Computed values

tetragonal NbAs (space group I4$_{1}$md)
functional: PET-OMat-S (machine-learned potential)
unit-cell volume (Z = 4): 143.0 Å³

alpha-NbO$_{2}$
functional: HSE06 hybrid DFT
unit cell volume: 1116 Å³
number of formula units Z: 32

YCu3O3 (space group R-3c)
functional: r2SCAN meta-GGA
unit cell volume (hexagonal axes, 42 atoms): 574.6 Å³

cubic NiLuP (space group F-43m)
functional: DFT (PBE)
unit-cell volume: 202.6 Å³
number of atoms in the cell: 12